r²SCAN with HSE06 band edges predicts that thallium on the lead site (Tl$_\text{Pb}$) in lead zirconate titanate 50/50 (space group P4mm, no. 99) (at the allowed chemical potentials that minimize its formation energy) has a formation energy (E$_{F}$ = E$_{g}$/2) of 0.06 eV. r2SCAN predicts that CoRh2Ga3 (space group P4/mmm) has an EFG tensor eigenvalue V$_{zz}$ for Co of 1.32 ×10²¹ V/m², a (V$_{xx}$ − V$_{yy}$)/V$_{zz}$ at the Co site of 0.74, a magnitude of the Co quadrupole coupling constant of 13.4 MHz, a highest-frequency Co NQR line of 2.71 MHz, an EFG tensor eigenvalue V$_{zz}$ for Rh of 1.71 ×10²¹ V/m² and a (V$_{xx}$ − V$_{yy}$)/V$_{zz}$ at the Rh site of 0.57.